We ran PET-OMat-S (machine-learned potential) on InAl$_{2}$N$_{3}$ (P-3m1, No. 164) and found that its cell volume V (6 atoms) is 59.53 Å³.
When C$_{8}$H$_{7}$NO$_{2}$ (P2$_{1}$, No. 4) is calculated with r²SCAN+D4, the volume of the unit cell is 342.6 Å³ and the number of formula units Z is 2.
When Ca3Nb2TiO9 (P-3m1) is calculated with HISS, the volume of the unit cell (Z = 1) is 181.7 Å³.
When GeSc$_{2}$HfO$_{6}$ (P-6m2, No. 187) is calculated with SevenNet-l3i5 (machine-learned potential), the cell volume V (10 atoms) is 130.2 Å³.
We ran DFT-r2SCAN on Mo$_{3}$BN$_{5}$ (P1, No. 1) and found that its cell volume is 807.1 Å³, its number of formula units Z is 8 and its volume per atom is 11.21 Å³.
We ran DFT-r2SCAN on Ag$_{3}$CuSn$_{2}$ (Immm, No. 71) and found that its unit cell volume is 234.7 Å³, its number of atoms in the cell is 12 and its volume per atom is 19.55 Å³.
When Y2CoTi2N5 (Immm) is calculated with DFT-r2SCAN, the cell volume (20 atoms) is 237.2 Å³.
When Ni$_{3}$O$_{4}$ (Cmmm, No. 65) is calculated with DFT-PBEsol, the volume of the unit cell is 130.6 Å³, the number of formula units Z is 2 and the volume per atom is 9.332 Å³.
We ran DFT-HSE06 on BaAg$_{2}$Sb$_{4}$ (Fddd, No. 70) (remark: doubtful: it relaxed to a cell whose proportions differ from the given one's by over 8%) and found that its unit cell volume is 1817 Å³ and its number of atoms in the cell is 56.
When TiIrAl (P-62m, No. 189) is calculated with MS-PBEl, the conventional cell volume is 135.8 Å³ and the number of atoms in the cell is 9.
We ran DFT-r2SCAN on ordered BaZn$_{2}$Al$_{0.5}$Ga$_{0.5}$Sn (Amm2, No. 38) and found that its volume of the unit cell is 479.0 Å³, its number of atoms in the cell is 20 and its volume per atom is 23.95 Å³.
When Nb2Co3Ni3 (C222) is calculated with DFT-r2SCAN, the unit cell volume is 194.8 Å³, the number of formula units Z is 2 and the volume per atom is 12.17 Å³.
When Ti6PtCd (Pm-3) is calculated with DFT-r2SCAN, the conventional cell volume is 133.4 Å³ and the number of atoms in the cell is 8.
We ran DFT-PBEsol on Hf$_{2}$Zn$_{3}$Ga (Pmm2, No. 25) and found that its unit-cell volume is 97.48 Å³, its number of formula units Z is 1 and its volume per atom is 16.25 Å³.
We ran r²SCAN+rVV10 on ScGe$_{2}$SbTe$_{5}$ (P3m1, No. 156) and found that its volume of the unit cell (9 atoms) is 261.3 Å³.
When Pt$_{2}$CuIn (P4/mmm, No. 123) is calculated with DFT-r2SCAN, the cell volume V (Z = 1) is 61.87 Å³.